- CaBi2O6 (calcium bismuth oxide) (space group Pnma): r2SCAN meta-GGA cell volume (36 atoms) 499.0 Å³
- CoThCl6 (cobalt thorium chloride) (space group P2/c): r2SCAN+U+rVV10 unit cell volume 393.4 Å³, number of formula units Z 2
- GeSiO4 (space group P21): DFT (PBEsol) cell volume 175.1 Å³, number of formula units Z 2
- C9H18N2O2 (space group P-1): r2SCAN+rVV10 cell volume 493.5 Å³, number of formula units Z 2
- antifluorite Li2O: r2SCAN meta-GGA conventional cell volume (Z = 4) 95.64 Å³
- Sc-Al-Sn compound Sc12AlSn3 (space group P4/mmm): MACE-MPA-0 (machine-learned potential) volume of the unit cell (16 atoms) 367.2 Å³
- Li2AgAsS4 (space group I-42m): r2SCAN meta-GGA unit cell volume 333.5 Å³, number of atoms in the cell 16, volume per atom 20.84 Å³
- AcCu2In (space group Fm-3m): r2SCAN+rVV10 volume of the conventional unit cell 345.3 Å³, number of atoms in the cell 16